Ge$_7$STe$_6$ [R$\bar{3}$m] was studied in MACE-MPA-0 (machine-learned potential), where its cell volume V (hexagonal axes) equals 1094 Å³, its number of atoms in the cell equals 42 and its volume per atom equals 26.04 Å³.

Within LDA, L12 Fe$_3$Ga is found to have a unit cell volume of 45.08 Å³ and a number of atoms in the cell of 4.